Computed values

[r²SCAN+rVV10] InSe5Y6 (#12): plasma frequency = 3.96 eV, root mean square (RMS) electron velocity on the Fermi surface = 6.38 ×10⁵ m/s, product of resistivity and mean free path = 20.7 ×10⁻¹⁶ Ω m², lowest Drude plasma frequency = 3.74 eV, max. plasma freq. = 4.12 eV, resistivity × MFP along the best axis = 19.6 ×10⁻¹⁶ Ω m²
[r2SCAN] Mg4NiY (#51): plasma frequency = 3.72 eV, root mean square (RMS) electron velocity on the Fermi surface = 4.79 ×10⁵ m/s, product of resistivity and mean free path = 17.9 ×10⁻¹⁶ Ω m², lowest Drude plasma frequency = 2.53 eV, max. plasma freq. = 4.52 eV, resistivity × MFP along the best axis = 12.7 ×10⁻¹⁶ Ω m²
[r²SCAN+rVV10] AuInSb2 (P2/m): plasma frequency = 5.99 eV, root mean square (RMS) electron velocity on the Fermi surface = 8.89 ×10⁵ m/s, product of resistivity and mean free path = 13.2 ×10⁻¹⁶ Ω m², lowest Drude plasma frequency = 4.52 eV, max. plasma freq. = 6.84 eV, resistivity × MFP along the best axis = 10.8 ×10⁻¹⁶ Ω m²
[r2SCAN] ZrCoRhSn (F-43m): plasma frequency = 1.97 eV, root mean square (RMS) electron velocity on the Fermi surface = 3.91 ×10⁵ m/s, product of resistivity and mean free path = 49.8 ×10⁻¹⁶ Ω m², transport spin polarisation = 100 %
[r2SCAN] NbVIr6 (P-6m2): plasma frequency = 4.87 eV, root mean square (RMS) electron velocity on the Fermi surface = 6.08 ×10⁵ m/s, product of resistivity and mean free path = 13.1 ×10⁻¹⁶ Ω m², lowest Drude plasma frequency = 4.56 eV, max. plasma freq. = 5.44 eV, resistivity × MFP along the best axis = 10.3 ×10⁻¹⁶ Ω m²
[r2SCAN] Cu2GaPt (#59): plasma frequency = 6.60 eV, root mean square (RMS) electron velocity on the Fermi surface = 8.75 ×10⁵ m/s, product of resistivity and mean free path = 10.3 ×10⁻¹⁶ Ω m², lowest Drude plasma frequency = 5.71 eV, max. plasma freq. = 7.57 eV, resistivity × MFP along the best axis = 7.85 ×10⁻¹⁶ Ω m²
[r2SCAN] AsFeU (#12): plasma frequency = 0.45 eV, root mean square (RMS) electron velocity on the Fermi surface = 1.60 ×10⁵ m/s, product of resistivity and mean free path = 431 ×10⁻¹⁶ Ω m², lowest Drude plasma frequency = 0.35 eV, max. plasma freq. = 0.56 eV, resistivity × MFP along the best axis = 313 ×10⁻¹⁶ Ω m²
[r2SCAN] MgPd6Sb2 (#12): plasma frequency = 5.00 eV, root mean square (RMS) electron velocity on the Fermi surface = 6.40 ×10⁵ m/s, product of resistivity and mean free path = 13.1 ×10⁻¹⁶ Ω m², lowest Drude plasma frequency = 4.28 eV, max. plasma freq. = 5.86 eV, resistivity × MFP along the best axis = 9.75 ×10⁻¹⁶ Ω m²
[r2SCAN] La2AgZn4Ga3 (P-4m2): plasma frequency = 4.50 eV, root mean square (RMS) electron velocity on the Fermi surface = 6.64 ×10⁵ m/s, product of resistivity and mean free path = 16.8 ×10⁻¹⁶ Ω m², lowest Drude plasma frequency = 4.15 eV, max. plasma freq. = 4.66 eV, resistivity × MFP along the best axis = 14.9 ×10⁻¹⁶ Ω m²
[r2SCAN] InRhTi (#189): plasma frequency = 1.84 eV, root mean square (RMS) electron velocity on the Fermi surface = 2.51 ×10⁵ m/s, product of resistivity and mean free path = 39.6 ×10⁻¹⁶ Ω m², lowest Drude plasma frequency = 1.68 eV, max. plasma freq. = 2.13 eV, resistivity × MFP along the best axis = 31.4 ×10⁻¹⁶ Ω m²
[r2SCAN] V6MoIr (Amm2): plasma frequency = 5.07 eV, root mean square (RMS) electron velocity on the Fermi surface = 4.21 ×10⁵ m/s, product of resistivity and mean free path = 9.16 ×10⁻¹⁶ Ω m², lowest Drude plasma frequency = 4.57 eV, max. plasma freq. = 5.82 eV, resistivity × MFP along the best axis = 7.21 ×10⁻¹⁶ Ω m²
[r2SCAN] Eu5Rh2 (#15): plasma frequency = 1.69 eV, root mean square (RMS) electron velocity on the Fermi surface = 2.05 ×10⁵ m/s, product of resistivity and mean free path = 40.9 ×10⁻¹⁶ Ω m², lowest Drude plasma frequency = 1.37 eV, max. plasma freq. = 1.87 eV, resistivity × MFP along the best axis = 35.6 ×10⁻¹⁶ Ω m²